Calculated properties

At the r2SCAN level, K3CaHAs2O8 (#12) shows a B0 of 53 GPa.

At the r2SCAN level, Sc2RuAu (#225) (in the Sc2RuPd lattice) shows a B0 of 166 GPa.

According to PBEsol, Nd3SbTe3 (P213) has a B0 of 62 GPa.

At the r2SCAN level, Cs4TeI2 (#65) shows a B0 of 5 GPa.